DFT results

1. BiInSe3 [R3m], interstitial Se: r2SCAN+rVV10 with HSE06 band edges (remark: further charges may be stable) (0/2-) charge transition level above the VBM 1.19 eV, (0/2-) charge transition level below the CBM 0.03 eV
2. orthorhombic barium dibromide [Pnma, orthorhombic], lattice parameters and atomic positions from r2SCAN+rVV10: HLE17 calculated band-gap energy 5.33 eV
3. trigonal SiO2(10-10) grown on rhombohedral Ga2O3(01-12): r2SCAN+rVV10 shortest film–substrate distance 1.64 Å
4. Be12BC7 [R-3, rhombohedral]: r²SCAN formation energy -0.05 eV per atom